Q: What does hybrid DFT (HSE06) give for CoZnF$_{6}$ [R$\bar{3}$]?
A: The maximum absolute site-projected moment within Co spheres is 0.93 Bohr magnetons.

Q: What does hybrid DFT (HSE06) give for hexagonal InFeO$_{3}$?
A: The computed smallest direct gap is 3.10 eV.